r2SCAN meta-GGA predicts that Am₄NiCu₃ in Pm, No. 6 has a hull distance of 19 meV per atom, a cohesion energy of 3.29 eV/atom, a Fermi-level density of states of 0.78 per eV per atom, a bare linear specific-heat coefficient γb of 14.80 mJ/(mol K²), a mass density of 11.3 g/cm3 and a SOC-corrected formation energy of -0.128 eV/atom.
r2SCAN+rVV10 predicts that CaZrSb in I4/mmm has a hull distance of 72 meV per atom, a cohesion energy of 4.54 eV/atom, a Fermi-level density of states of 0.77 per eV per atom, a bare linear specific-heat coefficient γb of 5.49 mJ/(mol K²), a mass density of 5.28 g/cm3 and a SOC-corrected formation energy of -0.876 eV/atom.
r2SCAN meta-GGA gives Sc₆C₂ON₂ in C2/m, No. 12 a hull distance of 13 meV per atom, a cohesion energy of 6.43 eV/atom, a Fermi-level density of states of 0.21 per eV per atom, a bare linear specific-heat coefficient γb of 5.6 mJ/(mol K²) and a mass density of 3.89 g/cm3.
r2SCAN+rVV10 gives TlGaSnSe₃ in Cmcm, No. 63 a hull distance of 76 meV per atom, a cohesion energy of 3.36 eV/atom, a Fermi-level density of states of 0.008 per eV per atom, a bare linear specific-heat coefficient γb of 0.114 mJ/(mol K²), a mass density of 6.25 g/cm3 and a SOC-corrected formation energy of -0.505 eV/atom.
r2SCAN meta-GGA predicts that La₂Pt₆InB in R3̄m, No. 166 has a hull distance of 28 meV per atom, a cohesion energy of 6.00 eV/atom, a Fermi-level density of states of 0.21 per eV per atom, a bare linear specific-heat coefficient γb of 4.9 mJ/(mol K²), a mass density of 13.65 g/cm3 and a SOC-corrected formation energy of -0.908 eV/atom.
r2SCAN meta-GGA predicts that Sc₄SnC₂Se in P6̄m2, No. 187 has a hull distance of 10 meV per atom, a cohesion energy of 5.72 eV/atom, a Fermi-level density of states of 0.20 per eV per atom, a bare linear specific-heat coefficient γb of 3.76 mJ/(mol K²), a mass density of 4.79 g/cm3 and a SOC-corrected formation energy of -1.076 eV/atom.
r2SCAN meta-GGA gives Au₆Zn₅ in Immm, No. 71 a hull distance of 21 meV per atom, a cohesion energy of 2.73 eV/atom, a Fermi-level density of states of 0.27 per eV per atom, a bare linear specific-heat coefficient γb of 6.9 mJ/(mol K²), a mass density of 13.96 g/cm3 and a SOC-corrected formation energy of -0.201 eV/atom.
r2SCAN meta-GGA predicts that Ca₂Ag₉In in R3̄m, No. 166 has a hull distance of 91 meV per atom, a cohesion energy of 2.81 eV/atom, a Fermi-level density of states of 0.31 per eV per atom, a bare linear specific-heat coefficient γb of 8.8 mJ/(mol K²) and a mass density of 7.73 g/cm3.
r2SCAN meta-GGA predicts that Mn2Co2RhPtAl2 in P-4m2 has a hull distance of 49 meV per atom, a cohesion energy of 4.92 eV/atom, a Fermi-level density of states of 0.31 per eV per atom, a bare linear specific-heat coefficient γb of 5.76 mJ/(mol K²), a mass density of 9.33 g/cm3 and a SOC-corrected formation energy of -0.641 eV/atom.
r2SCAN meta-GGA gives FeSi-type ZrSb a hull distance of 9 meV per atom, a cohesion energy of 4.92 eV/atom, a Fermi-level density of states of 0.44 per eV per atom, a bare linear specific-heat coefficient γb of 2.06 mJ/(mol K²), a mass density of 7.75 g/cm3 and a SOC-corrected formation energy of -0.805 eV/atom.
r2SCAN+rVV10 predicts that LaY₂Se₃ in Immm, No. 71 has a hull distance of 18 meV per atom, a cohesion energy of 5.61 eV/atom, a Fermi-level density of states of 0.52 per eV per atom, a bare linear specific-heat coefficient γb of 7.38 mJ/(mol K²) and a mass density of 6.10 g/cm3.
r2SCAN meta-GGA predicts that TaRuGe in P6̄m2, No. 187 has a hull distance of 84 meV per atom, a cohesion energy of 6.41 eV/atom, a Fermi-level density of states of 0.46 per eV per atom, a bare linear specific-heat coefficient γb of 3.21 mJ/(mol K²), a mass density of 12.87 g/cm3 and a SOC-corrected formation energy of -0.362 eV/atom.
r2SCAN meta-GGA predicts that CaSc₂Pd₉ in R3̄m, No. 166 has a hull distance of 184 meV per atom, a cohesion energy of 4.50 eV/atom, a Fermi-level density of states of 0.76 per eV per atom, a bare linear specific-heat coefficient γb of 21.4 mJ/(mol K²) and a mass density of 8.61 g/cm3.
r2SCAN meta-GGA gives Pd14AgAu in Amm2 a hull distance of 23 meV per atom, a cohesion energy of 3.98 eV/atom, a Fermi-level density of states of 1.13 per eV per atom, a bare linear specific-heat coefficient γb of 42.7 mJ/(mol K²), a mass density of 12.2 g/cm3 and a SOC-corrected formation energy of -0.005 eV/atom.
r2SCAN meta-GGA gives ordered MgIn₀.₂Ga₀.₈ in P4/mmm, No. 123 a hull distance of 52 meV per atom, a cohesion energy of 2.34 eV/atom, a Fermi-level density of states of 0.34 per eV per atom, a bare linear specific-heat coefficient γb of 1.62 mJ/(mol K²) and a mass density of 4.39 g/cm3.
r2SCAN meta-GGA gives CaPd₂F₁₁ in I4/mcm, No. 140 a hull distance of 31 meV per atom, a cohesion energy of 3.33 eV/atom, a Fermi-level density of states of 0.68 per eV per atom, a bare linear specific-heat coefficient γb of 22.4 mJ/(mol K²) and a mass density of 3.91 g/cm3.
r2SCAN+U predicts that CrRhO₄ in P2₁/c, No. 14 has a hull distance of 0.0 meV per atom, a Fermi-level density of states of 0.15 per eV per atom, a bare linear specific-heat coefficient γb of 2.16 mJ/(mol K²) and a mass density of 6.07 g/cm3.
r2SCAN meta-GGA predicts that Ba₂ScTeO₆ in Fm3̄m, No. 225 has a hull distance of 93 meV per atom, a cohesion energy of 5.41 eV/atom, a Fermi-level density of states of 0.29 per eV per atom, a bare linear specific-heat coefficient γb of 6.7 mJ/(mol K²), a mass density of 6.25 g/cm3 and a SOC-corrected formation energy of -2.657 eV/atom.
r2SCAN+rVV10 predicts that Ba₆SbS₂Br₃ in C2/m, No. 12 has a hull distance of 11 meV per atom, a cohesion energy of 4.29 eV/atom, a Fermi-level density of states of 0.35 per eV per atom, a bare linear specific-heat coefficient γb of 9.8 mJ/(mol K²), a mass density of 4.80 g/cm3 and a SOC-corrected formation energy of -2.061 eV/atom.
r2SCAN meta-GGA predicts that Zr₄Ni₃Cu in Pmm2, No. 25 has a hull distance of 17 meV per atom, a cohesion energy of 5.44 eV/atom, a Fermi-level density of states of 0.62 per eV per atom, a bare linear specific-heat coefficient γb of 11.76 mJ/(mol K²) and a mass density of 7.47 g/cm3.
r2SCAN meta-GGA gives MgRhSi₂ in Cmcm, No. 63 a hull distance of 40 meV per atom, a cohesion energy of 4.64 eV/atom, a Fermi-level density of states of 0.28 per eV per atom, a bare linear specific-heat coefficient γb of 2.64 mJ/(mol K²) and a mass density of 5.04 g/cm3.
r2SCAN meta-GGA predicts that HfV2 in I4122 has a hull distance of 29 meV per atom, a cohesion energy of 5.21 eV/atom, a Fermi-level density of states of 1.24 per eV per atom, a bare linear specific-heat coefficient γb of 8.76 mJ/(mol K²), a mass density of 9.26 g/cm3 and a SOC-corrected formation energy of 0.024 eV/atom. In the lab, HfV2 (Laves C15, Fd-3m) shows a density of 9.3 g/cm³. In the lab, HfV2 (Laves phase, Fd-3m) shows a Sommerfeld coefficient of 65.1 mJ/(mol K²).
r2SCAN meta-GGA gives allabogdanite (diiron phosphide) (Fe2P) a hull distance of 7 meV per atom, a cohesion energy of 4.56 eV/atom, a Fermi-level density of states of 0.23 per eV per atom, a bare linear specific-heat coefficient γb of 1.62 mJ/(mol K²) and a mass density of 7.12 g/cm3. When it is measured, the density is 6.86 g/cm³ (allabogdanite).
r2SCAN meta-GGA predicts that La₁₂Co₆Cu in Im3̄, No. 204 has a hull distance of 92 meV per atom, a cohesion energy of 4.16 eV/atom, a Fermi-level density of states of 0.90 per eV per atom, a bare linear specific-heat coefficient γb of 40.1 mJ/(mol K²) and a mass density of 6.70 g/cm3.
r2SCAN meta-GGA gives Y2RhCu3Ge4 in P-4m2 a hull distance of 73 meV per atom, a cohesion energy of 4.67 eV/atom, a Fermi-level density of states of 0.43 per eV per atom, a bare linear specific-heat coefficient γb of 10.1 mJ/(mol K²) and a mass density of 7.46 g/cm3.
r2SCAN+rVV10 gives Sc₃I₇Cl in Cm, No. 8 a hull distance of 29 meV per atom, a cohesion energy of 3.70 eV/atom, a Fermi-level density of states of 0.38 per eV per atom, a bare linear specific-heat coefficient γb of 9.8 mJ/(mol K²), a mass density of 4.56 g/cm3 and a SOC-corrected formation energy of -1.491 eV/atom.
r2SCAN meta-GGA predicts that Ba2NiRhIn4 in Amm2 has a hull distance of 48 meV per atom, a cohesion energy of 3.46 eV/atom, a Fermi-level density of states of 0.50 per eV per atom, a bare linear specific-heat coefficient γb of 9.44 mJ/(mol K²) and a mass density of 7.14 g/cm3.
r2SCAN meta-GGA gives Zr₅W in Cm, No. 8 a hull distance of 132 meV per atom, a cohesion energy of 5.97 eV/atom, a Fermi-level density of states of 1.16 per eV per atom, a bare linear specific-heat coefficient γb of 16.38 mJ/(mol K²), a mass density of 8.09 g/cm3 and a SOC-corrected formation energy of 0.107 eV/atom.
r2SCAN meta-GGA predicts that Ti₁₂Ga₃Sn in Pmmm, No. 47 has a hull distance of 21 meV per atom, a cohesion energy of 4.57 eV/atom, a Fermi-level density of states of 1.03 per eV per atom, a bare linear specific-heat coefficient γb of 38.9 mJ/(mol K²), a mass density of 5.60 g/cm3 and a SOC-corrected formation energy of -0.325 eV/atom.
r2SCAN meta-GGA gives CaInSn₄ in Cmmm, No. 65 a hull distance of 172 meV per atom, a cohesion energy of 3.03 eV/atom, a Fermi-level density of states of 0.49 per eV per atom, a bare linear specific-heat coefficient γb of 6.84 mJ/(mol K²), a mass density of 6.38 g/cm3 and a SOC-corrected formation energy of -0.112 eV/atom.
r2SCAN meta-GGA gives Mg6InSn2 in Immm a hull distance of 131 meV per atom, a cohesion energy of 2.22 eV/atom, a Fermi-level density of states of 0.43 per eV per atom, a bare linear specific-heat coefficient γb of 9.00 mJ/(mol K²), a mass density of 4.01 g/cm3 and a SOC-corrected formation energy of -0.086 eV/atom.
r2SCAN meta-GGA gives MnNi₂InN in P4/mmm, No. 123 a hull distance of 112 meV per atom, a cohesion energy of 4.16 eV/atom, a Fermi-level density of states of 0.46 per eV per atom, a bare linear specific-heat coefficient γb of 5.35 mJ/(mol K²) and a mass density of 8.36 g/cm3.